- AlNb3(AsO4)6 (R3): r2SCAN effective mass of electrons 7.20 m0
- CsCl-type RuGa, -1.5% (001) biaxial strain: PET-OMAD-S (machine-learned potential) elastic strain energy 5.312 meV per atom, average in-plane stress (tensile positive) -4.335 GPa
- MgNi2AsO6 (P1): r2SCAN+U E(VB) − E(VB−1) in the spin channel of the valence-band maximum 0.28 eV
- Zr3Ir on ZnO(10-10): r2SCAN with HSE06 band edges (remark: this method failed its lab check) Schottky barrier Φ_n -0.25 eV, Schottky barrier Φ_p 2.75 eV
- CuSb (P63/mmc): r2SCAN+rVV10, quasi-harmonic to first order mean α_L (r²SCAN, 300–1000 K) 16.3 ppm/K, α_V B_T (300 K, r²SCAN) 4.54 MPa/K, thermodynamic Gruneisen parameter γ_th at T = 300 K from the r2SCAN meta-GGA 2.13, vdW-corrected r2SCAN CLTE at T = 300 K, averaged over the three axes 15.87 ppm/K
- Sr2RhAg (Amm2): r2SCAN ε_2^inter(3 eV) 9.7, ε_2^inter(5 eV) 2.2
- marcasite-type RuTe2 (Pnnm), I on Te's site: r2SCAN with HSE06 band edges ZPL position for hole capture by a center of charge 0 0.68 eV, structural relaxation energy after a defect of charge 0 captures a hole 0.16 eV, mean energy of the phonons coupled to hole capture by a centre of charge 0 21 meV, lower bound on the electron–phonon coupling strength (Huang–Rhys S) for hole capture at defect charge 0 7.5, classical activation energy for non-radiative capture of a hole by the defect with charge 0 0.43 eV, PL peak position for radiative hole capture by the 0 charge state 0.52 eV
- (001)-oriented tetragonal BaWO4 surface, 9.4-Å-thick slab: PBEsol E_vac − E_CBM 2.41 eV
- K2MoBr5Cl (C2): r2SCAN+U+rVV10 mean Mo spin magnetic moment including the spin polarization it induces 2 μ_B
- SrPbGe2O6 (Fm-3m): WC atomic volume 11.2 Å³/atom
- Cu3NbTe2S2 (Cmm2): r2SCAN B/G 1.53, longitudinal acoustic velocity 3.74 km s⁻¹, transverse wave speed c_T 2.21 km s⁻¹, average acoustic velocity 2.44 km s⁻¹, Debye temperature θ_D 254 K, minimum lattice thermal conductivity κ_min 0.55 W/m-K
- MnGe2 (I4/mcm): r2SCAN B_0 89 GPa